HSE06 + spin-orbit coupling gives holes in SrB6 (Pm-3m) a highest power factor normalised by the relaxation time at room temperature of 13 ×10¹⁰ W/(m K² s), a highest power factor normalised by the relaxation time at 600 K of 39 ×10¹⁰ W/(m K² s) and a highest power factor normalised by the relaxation time at 900 K of 71 ×10¹⁰ W/(m K² s).
HSE06 gives Sm3ReO7 (Amm2) (remark: 4f moments left out) a maximum absolute site-projected moment within Re spheres of 0.86 μ_B.